DFT results

* monoclinic ZrO2, temperature: 600: Boltzmann equation in PET-MAD (on a structure that the potential relaxed and DFT didn't) mean lattice thermal conductivity at 600 K by the Boltzmann equation in a learned potential 5.10 W/(m K), lattice thermal conductivity in its best direction at 600 K by the Boltzmann equation in a learned potential 5.70 W/(m K), lattice thermal conductivity in its worst direction at 600 K by the Boltzmann equation in a learned potential 4.40 W/(m K), ratio of the best direction's lattice thermal conductivity to the worst's at 600 K by the Boltzmann equation in a learned potential 1.29, mean lattice thermal conductivity with one isotope of each element at 600 K by the Boltzmann equation in a learned potential 5.20 W/(m K), mean width of the phonons, as a share of their frequency, at 600 K by the Boltzmann equation in a learned potential 3.7 %